{"compound": "GdVO3", "space_group": "Pnma", "method": "r²SCAN+U", "elastic compliance S11 at 0 K [1/TPa]": 5.24, "elastic compliance S22 at 0 K [1/TPa]": 3.97, "elastic compliance S33 at 0 K [1/TPa]": 5.23, "elastic compliance S12 at 0 K [1/TPa]": -1.23, "elastic compliance S13 at 0 K [1/TPa]": -2.31, "elastic compliance S23 at 0 K [1/TPa]": -1.04}
{"compound": "YIr3B2", "space_group": "P6/mmm", "method": "DFT-r2SCAN", "(s11 + s12) at T = 0 K [1/TPa]": 2.68, "elastic compliance S13 at 0 K [1/TPa]": -1.53, "elastic compliance S33 at 0 K [1/TPa]": 4.67}
{"compound": "BeGeSb2", "space_group": "I-42d", "method": "r²SCAN+rVV10", "(s11 + s12) at T = 0 K [1/TPa]": 9.12, "elastic compliance S13 at 0 K [1/TPa]": -3.48, "elastic compliance S33 at 0 K [1/TPa]": 12.7}
{"compound": "CaZn", "space_group": "Cmcm", "method": "DFT-r2SCAN", "elastic compliance S11 at 0 K [1/TPa]": 52.5, "elastic compliance S22 at 0 K [1/TPa]": 44.1, "elastic compliance S33 at 0 K [1/TPa]": 29.6, "elastic compliance S12 at 0 K [1/TPa]": -23.1, "elastic compliance S13 at 0 K [1/TPa]": -14.4, "elastic compliance S23 at 0 K [1/TPa]": -10.6}
{"compound": "Y3GaO6", "space_group": "Cmc21", "method": "DFT-r2SCAN", "elastic compliance S11 at 0 K [1/TPa]": 4.46, "elastic compliance S22 at 0 K [1/TPa]": 4.82, "elastic compliance S33 at 0 K [1/TPa]": 3.86, "elastic compliance S12 at 0 K [1/TPa]": -1.04, "elastic compliance S13 at 0 K [1/TPa]": -1.00, "elastic compliance S23 at 0 K [1/TPa]": -1.10}
{"compound": "Zn2TeSe", "space_group": "P-4m2", "method": "r²SCAN+rVV10", "(s11 + s12) at T = 0 K [1/TPa]": 13.6, "elastic compliance S13 at 0 K [1/TPa]": -7.97, "elastic compliance S33 at 0 K [1/TPa]": 21.9}
{"compound": "manganese bismuth telluride (Bi2MnTe4)", "space_group": "R-3m", "method": "r²SCAN+rVV10", "(s11 + s12) at T = 0 K [1/TPa]": 13.6, "elastic compliance S13 at 0 K [1/TPa]": -7.08, "elastic compliance S33 at 0 K [1/TPa]": 34.8}
{"compound": "AlB2-type manganese diboride", "method": "DFT-r2SCAN", "(s11 + s12) at T = 0 K [1/TPa]": 1.61, "elastic compliance S13 at 0 K [1/TPa]": -0.30, "elastic compliance S33 at 0 K [1/TPa]": 3.63}